Computed values

- ordered Ba₀.₅Sr₁.₅Ge (space group Pmc2₁): r2SCAN+SOC (remark: The undoped crystal's own electrons and holes change the coefficient by 10 μV/K or more up to 10¹⁸ per cm³ at 600 K and up to 10¹⁹ at 900 K, and the second set's often at heavier doping and lower temperature too. Those values, of which some even have their sign reversed, hang on the gap, and on giving electrons and holes the same relaxation time. r2SCAN usually makes a gap too narrow. HSE06 gives these bands a gap of 0.54 eV) intrinsic Seebeck coefficient at 300 K -113 μV K⁻¹, intrinsic Seebeck coefficient at 600 K -113 μV K⁻¹, intrinsic Seebeck coefficient at 900 K -140 μV K⁻¹
- BaSb₂ (space group P2₁/m): r2SCAN+SOC (remark: The undoped crystal's own electrons and holes change the coefficient by 10 μV/K or more up to 10²⁰ per cm³ at 300 K, up to 10²⁰ at 600 K and up to 10²⁰ at 900 K, and the second set's often at heavier doping and lower temperature too. Those values, of which some even have their sign reversed, hang on the overlap, and on giving electrons and holes the same relaxation time. r2SCAN can close a real gap. HSE06 gives these bands no gap) thermoelectric power of the undoped crystal along its lowest-resistivity direction at 300 K -62 μV K⁻¹, thermoelectric power of the undoped crystal along its lowest-resistivity direction at 600 K -67 μV K⁻¹, thermoelectric power of the undoped crystal along its lowest-resistivity direction at 900 K -63 μV K⁻¹, Seebeck coeff. (intrinsic, 2nd most conductive direction, 300 K) 61 μV K⁻¹, Seebeck coeff. (intrinsic, 2nd most conductive direction, 600 K) 68 μV K⁻¹, Seebeck coeff. (intrinsic, 2nd most conductive direction, 900 K) 49 μV K⁻¹
- SrBiS2F (space group P4/nmm): HSE06+SOC undoped a-axis Seebeck coefficient at 600 K -152 μV K⁻¹, undoped a-axis Seebeck coefficient at 900 K -122 μV K⁻¹
- Cu2InGaS4 (space group I-4): r2SCAN+SOC (remark: The undoped crystal's own electrons and holes change the coefficient by 10 μV/K or more up to 10¹⁹ per cm³ at 900 K, and the second set's often at heavier doping and lower temperature too. Those values hang on the gap, and on giving electrons and holes the same relaxation time. r2SCAN usually makes a gap too narrow. HSE06 gives these bands a gap of 1.67 eV) intrinsic Seebeck coefficient at 600 K -479 μV K⁻¹, intrinsic Seebeck coefficient at 900 K -311 μV K⁻¹
- O₈PdS₂ (space group C2/m): r2SCAN+SOC (remark: The undoped crystal's own electrons and holes change the coefficient by 10 μV/K or more up to 10¹⁸ per cm³ at 900 K, and the second set's often at heavier doping and lower temperature too. Those values hang on the gap, and on giving electrons and holes the same relaxation time. r2SCAN usually makes a gap too narrow. HSE06 gives these bands a gap of 2.83 eV; The holes are so heavy that they may hop rather than move in bands, which the calculation assumes) intrinsic Seebeck coefficient at 900 K 41 μV K⁻¹
- dimagnesium silicide (space group Pnma): r2SCAN+SOC (remark: The undoped crystal's own electrons and holes change the coefficient by 10 μV/K or more up to 10²¹ per cm³ at 300 K, up to 10²¹ at 600 K and up to 10²¹ at 900 K, and the second set's often at heavier doping and lower temperature too. Those values hang on the overlap, and on giving electrons and holes the same relaxation time. r2SCAN can close a real gap) undoped a-axis Seebeck coefficient at 300 K -3 μV K⁻¹, undoped a-axis Seebeck coefficient at 600 K -6 μV K⁻¹, undoped a-axis Seebeck coefficient at 900 K -7 μV K⁻¹, Seebeck coefficient along b at zero doping and T = 300 K 20 μV K⁻¹, Seebeck coefficient along b at zero doping and T = 600 K 33 μV K⁻¹, Seebeck coefficient along b at zero doping and T = 900 K 38 μV K⁻¹
- Ruddlesden-Popper Ba₄S₁₀Zr₃ (space group I4/mmm): r2SCAN+SOC (remark: The undoped crystal's own electrons and holes change the coefficient by 10 μV/K or more up to 10¹⁸ per cm³ at 600 K and up to 10¹⁹ at 900 K, and the second set's often at heavier doping and lower temperature too. Those values, of which some even have their sign reversed, hang on the gap, and on giving electrons and holes the same relaxation time. r2SCAN usually makes a gap too narrow. HSE06 gives these bands a gap of 1.18 eV) undoped a-axis Seebeck coefficient at 600 K -504 μV K⁻¹, undoped a-axis Seebeck coefficient at 900 K -337 μV K⁻¹
- As₂Bi₄S₃ (space group P-3m1): HSE06+SOC intrinsic Seebeck coefficient at 300 K 94 μV K⁻¹, intrinsic Seebeck coefficient at 600 K 62 μV K⁻¹
- Li2PtH2 (space group Immm): r2SCAN+SOC (remark: The undoped crystal's own electrons and holes change the coefficient by 10 μV/K or more up to 10²¹ per cm³ at 300 K, up to 10²¹ at 600 K and up to 10²¹ at 900 K, and the second set's often at heavier doping and lower temperature too. Those values hang on the overlap, and on giving electrons and holes the same relaxation time. r2SCAN can close a real gap. HSE06 gives these bands no gap) intrinsic Seebeck coefficient along the c axis at 300 K -6 μV K⁻¹, intrinsic Seebeck coefficient along the c axis at 600 K -8 μV K⁻¹, intrinsic Seebeck coefficient along the c axis at 900 K -12 μV K⁻¹
- BeSb₂Sn (space group I-42d): HSE06+SOC intrinsic Seebeck coefficient at 300 K 20 μV K⁻¹, intrinsic Seebeck coefficient at 600 K 11 μV K⁻¹, intrinsic Seebeck coefficient at 900 K 12 μV K⁻¹
- AgAsK₂ (space group Cmcm): r2SCAN+SOC intrinsic Seebeck coefficient at 900 K -724 μV K⁻¹
- lead sulphide (space group Cmcm): r2SCAN+SOC (remark: The undoped crystal's own electrons and holes change the coefficient by 10 μV/K or more up to 10¹⁸ per cm³ at 900 K, and the second set's often at heavier doping and lower temperature too. Those values hang on the gap, and on giving electrons and holes the same relaxation time. r2SCAN usually makes a gap too narrow. HSE06 gives these bands a gap of 1.29 eV) undoped a-axis Seebeck coefficient at 600 K 602 μV K⁻¹, undoped a-axis Seebeck coefficient at 900 K 447 μV K⁻¹, Seebeck coefficient along b at zero doping and T = 600 K -1039 μV K⁻¹, Seebeck coefficient along b at zero doping and T = 900 K -769 μV K⁻¹, intrinsic Seebeck coefficient along the c axis at 600 K 346 μV K⁻¹, intrinsic Seebeck coefficient along the c axis at 900 K 236 μV K⁻¹